Computed values

formula; symmetry; system; theory; remark; result
RhCoCr; Cmcm, No. 63; -; r²SCAN; -; "minimum Co–Rh interatomic distance 2.56 Å; minimum Cr–Rh interatomic distance 2.60 Å"
HfZrO4; Pc; Si on Hf's site next to a vacancy of Hf, an ordered alloy; PBE0; "Si_Hf–v_Hf(-4) may not be converged; v_Hf can rearrange into a lower defect"; binding energy (positive if bound) for Si_{Hf} (q = 0) + V_{Hf} (q = -4) ⇌ (Si_{Hf}-V_{Hf}) (q = -4) 1.32 eV
Al2BeSiN4; I-42m, No. 121; Li atom occupying a Be lattice site; r2SCAN with HSE06 band edges; further charges may be stable; emission linewidth at 300 K for electron capture by the 0 charge state 0.63 eV
CoCuTe4; C2/m, No. 12; -; r²SCAN; -; formation energy from the elements -0.07 eV/atom
Al3PAsSb; Cm; -; HSE; -; theoretical band gap 1.49 eV
YHBr2; P63/mmc, No. 194; biaxially strained by -1.2% in the (0001) plane; B3PW91; -; theoretical band gap 4.96 eV
NbInBa2O6; Fm-3m, No. 225; antisite In on the Ba sublattice, at the allowed chemical potentials that minimize its formation energy; r2SCAN with HSE06 band edges; -; defect formation energy with E_F halfway between the VBM and CBM 1.83 eV
ZnAl4S7; Pmn21; -; r2SCAN+rVV10; -; "V_zz(Zn) 14.2 ×10²¹ V/m²; EFG asymmetry (Zn) 0.05; modulus of the zinc nuclear quadrupole coupling e²Qq/h 41.9 MHz; frequency of the uppermost Zn NQR line 12.6 MHz"
AlAgTi; Cmcm, No. 63; -; r²SCAN; -; worst-axis resistivity scaling figure of merit ρ_0 × λ 51.0 ×10⁻¹⁶ Ω m²
In6AgZnAu4Y4Cd2; Imm2, No. 44; -; HISS; -; theoretical band gap 0.00 eV
ZnY2As; Amm2, No. 38; -; r²SCAN; -; formation energy from the elements -0.98 eV/atom
amorphous Sn33.33O66.67; -; Ti atom occupying a Sn site, averaged over sites; HSE; "this method missed its lab check; a learned potential made the glass; only 2 of 6 sites gave a value"; "vertical charge transition level above the VBM, charge -1 to 0 2.52 eV; unrelaxed charge transition level, energy below E_CBM, -1 → 0 in the -1 geometry -0.18 eV"